Task: estimate the HSE result for Fe6PtPdNi2(110) [P4mm] (7.5 Å thin film).
Answer: magnetic moment per atom 2.12 μB per atom

Task: estimate the r²SCAN result for AgTi4Se8 [F-43m].
Answer: magnetic moment per atom 0.00 μB per atom

Task: estimate the LDA (VWN) result for NbCuCo4 [F-43m].
Answer: magnetic moment per atom 0.47 μB per atom

Task: estimate the r²SCAN result for ordered Hf0.5Ti0.5FeCoAl [P-4m2].
Answer: magnetic moment per atom 0.00 μB per atom

Task: estimate the r2SCAN+rVV10 result for tantalum digermanide [P6_222].
Answer: magnetic moment per atom 0.00 μB per atom

Q: What does HSE give for Sc2NiVO6 [R3]?
A: The magnetic moment per atom is 0.30 μB per atom.

Q: What does BEEF-vdW give for CrRuIrGa(110) [F-43m] (6.3 Å thin film) (remark: not the ground state)?
A: The magnetic moment per atom is 0.52 μB per atom.

Task: estimate the r²SCAN result for La5Au2Sn [I4/mcm].
Answer: magnetic moment per atom 0.14 μB per atom